{"compound": "Au6 Cu2 Pd1", "space_group": "C2/m, No. 12", "method": "DFT-r2SCAN", "remark": "metallic, and in good metals electrons carry most of the heat", "B/G": 5.43, "longitudinal speed of sound [km/s]": 3.47, "transverse sound velocity [km/s]": 1.34, "v_m [km/s]": 1.51, "Debye temp. [K]": 179, "κ_min [W/m·K]": 0.54}
{"compound": "Ca2 O6 Pd1 Sn1", "space_group": "P2_1/c, No. 14", "method": "DFT-r2SCAN", "B/G": 2.10, "longitudinal speed of sound [km/s]": 6.99, "transverse sound velocity [km/s]": 3.77, "v_m [km/s]": 4.21, "Debye temp. [K]": 549, "κ_min [W/m·K]": 1.6}
{"compound": "Ag1 Sn3 Te4", "space_group": "I4/mmm, No. 139", "method": "r²SCAN+rVV10", "remark": "metallic, and in good metals electrons carry most of the heat", "B/G": 2.29, "longitudinal speed of sound [km/s]": 3.45, "transverse sound velocity [km/s]": 1.82, "v_m [km/s]": 2.03, "Debye temp. [K]": 196, "κ_min [W/m·K]": 0.41}
{"compound": "As3 Ga5 S3", "space_group": "Pmm2, No. 25", "method": "DFT-r2SCAN", "B/G": 1.68, "longitudinal speed of sound [km/s]": 4.56, "transverse sound velocity [km/s]": 2.63, "v_m [km/s]": 2.92, "Debye temp. [K]": 306, "κ_min [W/m·K]": 0.68}
{"compound": "Y3Mg3N", "space_group": "Fd-3m", "method": "DFT-r2SCAN", "remark": "metallic, and in good metals electrons carry most of the heat", "B/G": 1.54, "longitudinal speed of sound [km/s]": 5.65, "transverse sound velocity [km/s]": 3.34, "v_m [km/s]": 3.70, "Debye temp. [K]": 390, "κ_min [W/m·K]": 0.86}
{"compound": "PtIrTe4", "space_group": "P2/m", "method": "r²SCAN+rVV10", "remark": "metallic, and in good metals electrons carry most of the heat", "B/G": 1.70, "longitudinal speed of sound [km/s]": 3.30, "transverse sound velocity [km/s]": 1.89, "v_m [km/s]": 2.10, "Debye temp. [K]": 215, "κ_min [W/m·K]": 0.47}
{"compound": "Fe2 Ge2 Y1", "space_group": "I4/mmm, No. 139", "method": "DFT-r2SCAN", "remark": "metallic, and in good metals electrons carry most of the heat", "B/G": 1.95, "longitudinal speed of sound [km/s]": 5.26, "transverse sound velocity [km/s]": 2.90, "v_m [km/s]": 3.24, "Debye temp. [K]": 377, "κ_min [W/m·K]": 0.94}
{"compound": "Al1 Mo1 O8 W2", "space_group": "P2/c, No. 13", "method": "r²SCAN+U", "B/G": 2.38, "longitudinal speed of sound [km/s]": 6.55, "transverse sound velocity [km/s]": 3.40, "v_m [km/s]": 3.80, "Debye temp. [K]": 512, "κ_min [W/m·K]": 1.5}
{"compound": "C3 Mo1 Y3", "space_group": "Cmcm, No. 63", "method": "DFT-r2SCAN", "remark": "metallic, and in good metals electrons carry most of the heat", "B/G": 1.81, "longitudinal speed of sound [km/s]": 6.21, "transverse sound velocity [km/s]": 3.50, "v_m [km/s]": 3.90, "Debye temp. [K]": 449, "κ_min [W/m·K]": 1.1}
{"compound": "Ge1 S2", "space_group": "P4_2/nmc, No. 137", "method": "r²SCAN+rVV10", "B/G": 1.79, "longitudinal speed of sound [km/s]": 4.21, "transverse sound velocity [km/s]": 2.38, "v_m [km/s]": 2.65, "Debye temp. [K]": 280, "κ_min [W/m·K]": 0.63, "experiment": "Ge1 S2 (amorphous): Debye temperature 170 K (low-temperature limit)"}
{"compound": "Ca12Cu6Al", "space_group": "Im-3", "method": "DFT-r2SCAN", "remark": "metallic, and in good metals electrons carry most of the heat", "B/G": 2.21, "longitudinal speed of sound [km/s]": 4.08, "transverse sound velocity [km/s]": 2.17, "v_m [km/s]": 2.42, "Debye temp. [K]": 237, "κ_min [W/m·K]": 0.50}
{"compound": "Ba2 Bi1 Ga1 Sb1", "space_group": "Pmmn, No. 59", "method": "r²SCAN+rVV10", "remark": "metallic, and in good metals electrons carry most of the heat", "B/G": 2.12, "longitudinal speed of sound [km/s]": 2.86, "transverse sound velocity [km/s]": 1.54, "v_m [km/s]": 1.72, "Debye temp. [K]": 152, "κ_min [W/m·K]": 0.29}